DFT-PBEsol run on PtCuGa (space group F4̄3m, #216) finished: cell volume V (12 atoms) = 185.5 Å³
optB88-vdW run on Sc₂O₃ (space group P3̄m1, #164) finished: cell volume V = 55.80 Å³, number of atoms in the cell = 5
DFT-PBEsol run on WTiSi3C5 (space group P3m1) finished: cell volume V = 113.2 Å³, number of formula units Z = 1, volume per atom = 11.32 Å³
PET-OMat-S (machine-learned potential) run on HfNi5 (space group Cmmm) finished: cell volume V (Z = 2) = 146.0 Å³
r2SCAN+rVV10 run on Cd2MnTe3 (space group P3m1) finished: cell volume V (6 atoms) = 200.2 Å³
r2SCAN+SOC run on TaRuCu₂ (space group I4/mmm, #139) finished: cell volume V = 108.1 Å³, number of atoms in the cell = 8
DFT-PBEsol run on Zr₇TiC₂N₂ (space group Imm2, #44) finished: cell volume V (24 atoms) = 377.4 Å³
DFT-PBEsol run on CsY₂CuS₄ (space group Cmcm, #63) finished: cell volume V (32 atoms) = 746.2 Å³, volume per atom = 23.32 Å³